Simulation summary

With r²SCAN+U, scaled to measurement, we obtain for Rb2ZnSi2O6 [C2221] a r²SCAN+U emission energy Eem of Mn²⁺ of 2.40 eV.

Calculations on magnesium fluoroborate (Mg(BF₄)₂) [P3̄m1, #164] with r²SCAN+U, scaled to measurement yield a r²SCAN+U emission energy Eem of Mn²⁺ of 2.30 eV.